barium europium oxide BaEuO2 in P4/nmm
functional: r2SCAN
remark: the magnetic order is undecided
magnetic moment per formula unit: 0.00 μB